rock-salt SnS was studied in Meep, on r2SCAN, where its wire-grid polarizer extinction ratio at 365 nm equals 32.9 dB and its wire grid polarizer transmission (365 nm) equals 69 %.